Computed values

According to DFT-r2SCAN, the (1 0 1) KLiLa5MoTc4O18 surface (space group Pc) has a surface energy of 1.3 J/m².
According to MACE-MPA-0 (machine-learned potential), the (1 0 0) BaMg2Si2 surface (space group I4/mmm) (11.5 Å thick) has a surface energy of 0.8 J/m².
According to DFT-r2SCAN, the (10-10) barium tetragermanate-type BaSi4O9 surface (space group P321) has a surface energy of 3.0 J/m².
At the DFT-r2SCAN level, the (0 1 0) Y2ScN3 surface (space group Immm) (terminated by Y2ScN3 over Y2ScN3) shows a surface energy of 1.1 J/m².